Calculated properties

formula, symmetry, method, formation energy [eV per atom]
BaCu2SiSe3S, P1, r²SCAN+rVV10, -0.93